## rocksalt cadmium monosulfide in Fm-3m, no. 225
DFT-PBEsol results
conventional cell volume: 157.9 Å³
number of formula units Z: 4
volume per atom: 19.74 Å³

## Cs2Al2As2S in C2/m
PET-OMat-S (machine-learned potential) results
conventional cell volume (Z = 2): 427.8 Å³

## InGaAlAs3 in P3m1, no. 156
DFT-PBEsol results
conventional cell volume: 294.4 Å³
number of atoms in the cell: 12

## In5GaAsP2Sb3 in Pm
MACE-MPA-0+D3(BJ) (machine-learned potential) results
conventional cell volume: 355.5 Å³
number of formula units Z: 1
volume per atom: 29.62 Å³

## potassium hexafluorophosphate in Fm-3m, no. 225
DFT (r2SCAN) results
conventional cell volume (Z = 4): 614.1 Å³

## Pb7C in Amm2, no. 38
MACE-MPA-0 (machine-learned potential) results
remark: doubtful: it relaxed to a cell whose proportions differ from the given one's by over 8%
conventional cell volume (Z = 2): 540.5 Å³

## K3Mo2O2Cl8 in Fmmm, no. 69
r²SCAN+U+rVV10 results
conventional cell volume (Z = 4): 1586 Å³

## ScAsO3 in R3m, no. 160
DFT (r2SCAN) results
conventional cell volume (hexagonal axes): 217.9 Å³
number of formula units Z: 3

## Ge2Si3C3 in Pm, no. 6
PET-MAD-S 1.6 (machine-learned potential) results
conventional cell volume (8 atoms): 103.4 Å³

## Rb3SbF6 in R3, no. 146
r²SCAN+rVV10 results
conventional cell volume (hexagonal axes): 596.3 Å³
number of atoms in the cell: 30

## LuGG garnet
DFT (r2SCAN) results
conventional cell volume (160 atoms): 1803 Å³

## Ba2Li6In in P-3m1, no. 164
hybrid DFT (HSE06) results
conventional cell volume (9 atoms): 263.5 Å³
volume per atom: 29.28 Å³

## Na2Ba2OTe2 in I4/mmm
hybrid DFT (HSE06) results
conventional cell volume: 458.6 Å³
number of atoms in the cell: 14
volume per atom: 32.76 Å³

## La3Pt8Ag in R3m, no. 160
DFT (r2SCAN) results
conventional cell volume (hexagonal axes, Z = 3): 695.9 Å³

## CsAgAsCl6 in C2, no. 5
hybrid DFT (HSE06) results
conventional cell volume (18 atoms): 625.2 Å³

## Ba2Ru3O8 in C2/m, no. 12
DFT (r2SCAN) results
conventional cell volume (26 atoms): 384.4 Å³

## WSnS4 in P-6m2, no. 187
optB88-vdW results
conventional cell volume: 123.0 Å³
number of formula units Z: 1

## BaAgAs in P6_3/mmc, no. 194
DFT-PBEsol results
conventional cell volume: 160.2 Å³
number of atoms in the cell: 6
volume per atom: 26.70 Å³

## silicon monochloride in P-3m1, no. 164
r²SCAN+rVV10 results
conventional cell volume (4 atoms): 100.4 Å³

## C16H11BrO in P21/c
r²SCAN+D3(BJ) results
remark: doubtful: the cell isn't fully relaxed
conventional cell volume: 1191 Å³
number of formula units Z: 4

## LiAg3TiSeS3 in R3m
DFT (r2SCAN) results
conventional cell volume (hexagonal axes, 27 atoms): 640.7 Å³

## KAg2SbS4 in I-42m
r²SCAN+rVV10 results
conventional cell volume: 393.4 Å³
number of atoms in the cell: 16

## Nb6SnSb in Pm-3, no. 200
DFT-PBEsol results
conventional cell volume (8 atoms): 144.4 Å³

## Te8S in C2, no. 5
hybrid DFT (HSE06) results
conventional cell volume: 650.7 Å³
number of atoms in the cell: 18

## Pd4SiP in Pnma, no. 62
DFT (r2SCAN) results
conventional cell volume (Z = 4): 343.4 Å³

## PGO in P3, no. 143
RPBE results
conventional cell volume (Z = 3): 1108 Å³
volume per atom: 19.43 Å³

## Tl3UPu3Se8 in R-3m
r²SCAN+rVV10 results
conventional cell volume (hexagonal axes, 45 atoms): 1422 Å³

## Pd2PtCo3O6 in C2/m, no. 12
PET-OMAD-S (machine-learned potential) results
conventional cell volume: 241.5 Å³
number of atoms in the cell: 24

## RbAgTiF6 in P312, no. 149
DFT (LDA) results
conventional cell volume (9 atoms): 154.2 Å³

## TiWAlC in P63mc
WC results
conventional cell volume (Z = 2): 106.3 Å³

## monoclinic hafnium(IV) oxide
DFT (r2SCAN) results
conventional cell volume: 136.6 Å³
number of formula units Z: 4

## W2Ru3IrCo2 in Pmm2
SevenNet-0 (machine-learned potential) results
conventional cell volume (Z = 1): 110.4 Å³